First-principles data

When Ir4Co (I4/m) is calculated with r2SCAN (remark: other calculations of this phase find no net moment), the total spin moment is 2.50 μB/formula unit.
When PdGa5Al3O14 (R3) is calculated with r2SCAN, the total spin moment is 0.00 μB/formula unit.
We ran r2SCAN on Y3MnIr8 (R3m) and found that its total spin moment is 0.00 μB/formula unit.
We ran r2SCAN on LiMoP (F-43m) and found that its total spin moment is 1.08 μB/formula unit.
We ran r2SCAN on Rb8Li8Mg7MoO16 (P1) and found that its total spin moment is 0.00 μB/formula unit.
When tritantalum pentanitride (Ta3N5) (C2/m) is calculated with r2SCAN, the total spin moment is 0.00 μB/formula unit.
When rock-salt nickel monoxide is calculated with PBE+D3 (remark: D3 may have made this false; in its own antiferromagnetic order), the total spin moment is 0.00 μB/formula unit.
We ran r2SCAN on YMg2Ga (Cmcm) and found that its total spin moment is 0.00 μB/formula unit.
When SbSiSe3 (R-3) is calculated with rev-vdW-DF2, the total spin moment is 0.00 μB/formula unit.
We ran r2SCAN+U+rVV10 on Cu2ZnSi4CO12F2 (P-1) (remark: the magnetic order is undecided) and found that its total spin moment is 2.00 μB/formula unit.
When SrHfO3 (Pnma) is calculated with r2SCAN+rVV10, the total spin moment is 0.00 μB/formula unit.
When Rh3AsTe3 (Cm) is calculated with PBE, the total spin moment is 0.00 μB/formula unit.
We ran r2SCAN on GaCr(BO3)2 (R-3) (remark: the magnetic order is undecided) and found that its total spin moment is 3.0 μB/formula unit.
We ran r2SCAN on Co3Ni3Pt2 (R3m) (remark: another spin order may be lower) and found that its total spin moment is 8.93 μB/formula unit.
When CaSiH (R-3m) is calculated with r2SCAN+rVV10, the total spin moment is 0.00 μB/formula unit.
When RbInCrSe3 (C2/m) is calculated with r2SCAN+rVV10, the total spin moment is 0.00 μB/formula unit.